Q: What does isotropic Eliashberg theory in r²SCAN give for the yttrium silicide YSi₃ (I4/mmm)?
A: The superconducting critical temperature Tc from the isotropic Eliashberg equations is 3.6 K.